1. tetragonal Ca2Rh4PtSb3 (P-4m2, no. 115): r2SCAN calculated band gap in the presence of spin-orbit coupling 0.00 eV